DFT results

Ag2CuTaS4 [Pmn21] by DFT-r2SCAN → isochoric specific heat capacity (298 K) 0.311 J g⁻¹ K⁻¹